Computed values

Calculations on trigonal Mg6Pd2Zn (P-3m1) with r2SCAN yield a lattice constant a of 4.620 Å, a c-axis length of 8.648 Å, a D_calc of 4.404 g cm⁻³ and a ⟨d_NN⟩ of 2.719 Å.

With r2SCAN, we obtain for tetragonal SrAuAl3 (I4mm) a V/N of 21.4 A^3/atom.

Calculations on monoclinic BaSrPt (C2/m) with r2SCAN+rVV10 yield a minimum Sr–Pt interatomic distance of 3.01 Å and a minimum Ba–Pt interatomic distance of 3.08 Å.

With r2SCAN, we obtain for hydrogen at an interfacial interstitial position in the TiN(001)/Si(001) contact (sheet concentration of 1.35×10¹⁴ atoms/cm²) (remark: an idealized interface; this method failed its lab check) an electron barrier height of 0.52 eV and a SBH for holes of 0.26 eV.